DFT results

When Nb4NiInC2 [P-6m2, hexagonal] is calculated with r2SCAN meta-GGA, the mean atoms-in-molecules (AIM) basin volume for Nb is 13.7 Å^3, the mean atoms-in-molecules (AIM) basin volume for Ni is 16.8 Å^3, the mean atoms-in-molecules (AIM) basin volume for In is 22.4 Å^3 and the mean atoms-in-molecules (AIM) basin volume for C is 11.2 Å^3.
When WBe12 [I4/mmm, tetragonal] is calculated with r2SCAN meta-GGA, the mean atoms-in-molecules (AIM) basin volume for W is 23.3 Å^3 and the mean atoms-in-molecules (AIM) basin volume for Be is 3.5 Å^3.
We ran r2SCAN meta-GGA on NaSnVO5 [C2/c, monoclinic] and found that its mean atoms-in-molecules (AIM) basin volume for Na is 8.9 Å^3, its mean atoms-in-molecules (AIM) basin volume for Sn is 9.8 Å^3, its mean atoms-in-molecules (AIM) basin volume for V is 7.5 Å^3 and its mean atoms-in-molecules (AIM) basin volume for O is 15.8 Å^3.
We ran r2SCAN meta-GGA on GaAlN2 [Pmc2_1, orthorhombic] and found that its mean atoms-in-molecules (AIM) basin volume for Ga is 9.1 Å^3, its mean atoms-in-molecules (AIM) basin volume for Al is 3.8 Å^3 and its mean atoms-in-molecules (AIM) basin volume for N is 15.3 Å^3.
We ran r2SCAN meta-GGA on Mn2Pd8Ga [Immm, orthorhombic] and found that its mean atoms-in-molecules (AIM) basin volume for Mn is 10.6 Å^3, its mean atoms-in-molecules (AIM) basin volume for Pd is 16.8 Å^3 and its mean atoms-in-molecules (AIM) basin volume for Ga is 11.8 Å^3.
We ran r2SCAN meta-GGA on CaLa3Al8 [P3m1] and found that its mean atoms-in-molecules (AIM) basin volume for Ca is 14.5 Å^3, its mean atoms-in-molecules (AIM) basin volume for La is 23.8 Å^3 and its mean atoms-in-molecules (AIM) basin volume for Al is 22.6 Å^3.
When MnPaP2N6 [C2/c, monoclinic] is calculated with r2SCAN meta-GGA, the mean atoms-in-molecules (AIM) basin volume for Mn is 8.1 Å^3, the mean atoms-in-molecules (AIM) basin volume for Pa is 15.8 Å^3, the mean atoms-in-molecules (AIM) basin volume for P is 3.5 Å^3 and the mean atoms-in-molecules (AIM) basin volume for N is 13.1 Å^3.
When LaPd3Pt2 [P6/mmm, hexagonal] is calculated with r2SCAN meta-GGA, the mean atoms-in-molecules (AIM) basin volume for La is 20.7 Å^3, the mean atoms-in-molecules (AIM) basin volume for Pd is 17.5 Å^3 and the mean atoms-in-molecules (AIM) basin volume for Pt is 19.1 Å^3.
When Nb4Mo3Mn [P4/mmm, tetragonal] is calculated with r2SCAN meta-GGA, the mean atoms-in-molecules (AIM) basin volume for Nb is 15.4 Å^3, the mean atoms-in-molecules (AIM) basin volume for Mo is 18.2 Å^3 and the mean atoms-in-molecules (AIM) basin volume for Mn is 15.2 Å^3.
When MnCo3Sb12 [R-3, rhombohedral] is calculated with r2SCAN meta-GGA, the mean atoms-in-molecules (AIM) basin volume for Mn is 13.3 Å^3, the mean atoms-in-molecules (AIM) basin volume for Co is 13.8 Å^3 and the mean atoms-in-molecules (AIM) basin volume for Sb is 27.2 Å^3.
When Sc2IrCu [P4/mmm, tetragonal] is calculated with r2SCAN meta-GGA, the mean atoms-in-molecules (AIM) basin volume for Sc is 10.4 Å^3, the mean atoms-in-molecules (AIM) basin volume for Ir is 25.3 Å^3 and the mean atoms-in-molecules (AIM) basin volume for Cu is 21.0 Å^3.
We ran r2SCAN meta-GGA on MgRh2Ga [P4/mmm, tetragonal] and found that its mean atoms-in-molecules (AIM) basin volume for Mg is 5.1 Å^3, its mean atoms-in-molecules (AIM) basin volume for Rh is 20.0 Å^3 and its mean atoms-in-molecules (AIM) basin volume for Ga is 11.1 Å^3.